Computed values

ordered Mg0.5Cd0.5O [I-42d] was studied in hybrid DFT (HSE06), where its calculated band gap equals 2.66 eV. AlZnAg [P3m1] was studied in DFT (r2SCAN), where its formation energy equals 0.00 eV per atom. C3H9AlCl2OSi [P21/c] was studied in r²SCAN+rVV10 shifted to the HSE06 gap, where its refractive index at 589 nm (at 26° from c) equals 1.56, its refractive index at 589 nm (along b) equals 1.56 and its refractive index at 589 nm (at 10° from a) equals 1.58. Au4PdCa5 [P4/mmm] was studied in DFT (r2SCAN) (remark: metallic, and in good metals electrons carry most of the heat), where its bulk over shear modulus equals 2.40, its longitudinal sound speed equals 3.34 km/s, its transverse sound speed equals 1.73 km/s, its mean sound speed equals 1.94 km/s, its Debye temperature equals 202 K and its minimum lattice thermal conductivity equals 0.47 W/(m K). BClBrI [P21/m] was studied in HSE06+BSE, where its binding energy of the lowest direct exciton equals 2.571 eV and its energy of the lowest bright exciton equals 3.164 eV. Within DFT (r2SCAN), In3Y10Te3 [P-62m] is found to have a mean Bader basin volume (Y) of 20.9 Å³, a mean Bader basin volume (In) of 41.7 Å³ and a mean Bader basin volume (Te) of 39.5 Å³. Ag3Y2CsS5 [Cmcm] was studied in hybrid DFT (HSE06), where its calculated band gap equals 2.59 eV. C6H7ClCoN2O3 [P21/c] was studied in hybrid DFT (HSE06), where its calculated band gap equals 3.17 eV. Within r²SCAN+rVV10 with HSE06 band edges, the InBr(010) [Cmcm]/YOF(0001) [R-3m] interface is found to have a valence offset (film less substrate) of 2.96 eV and a conduction offset (film less substrate) of -2.39 eV. Within DFT (r2SCAN), Mo2BaRb2O8 [R-3m] (remark: has imaginary modes; without LO-TO splitting) is found to have a highest zone-center phonon of 920 cm⁻¹. Within DFT-LDA, ZrNbGe2 [P-6m2] (at 5 GPa) is found to have a volume of 17.7 Å³ per atom. Within r²SCAN+rVV10, Fm-3m Al(111) on Pnma BiCuS2(001), fit 2 is found to have a shortest distance across of 2.38 Å and an interface dipole of -0.773 eV. NbZnF6 [P312] was studied in hybrid DFT (HSE06), where its sizes of the largest moments within atomic spheres (Nb) equals 0.49 μB. PaNiCsSe3 [P21/m] was studied in hybrid DFT (HSE06), where its calculated least direct gap equals 1.25 eV. CaLiBr3 [P21/m] was studied in hybrid DFT (HSE06), where its calculated band gap equals 5.97 eV. S vacancy in CuGa2AsS2 [I-4m2] was studied in r²SCAN with HSE06 band edges, where its unpaired electrons (charge 0) equals 0.00, its unpaired electrons (charge -1) equals 1 and its unpaired electrons (charge -2) equals 0.00.